First-principles data

Compound; Space group; Functional; Remark; Total spin moment [μB per formula unit]
W₂Zn₂Li₂O₉; P3̄c1, No. 165; hybrid DFT (HSE06); -; 0.00
Pd₃NiPt₄Fe₄; P1, No. 1; DFT (r2SCAN); another spin order may be lower; 16.02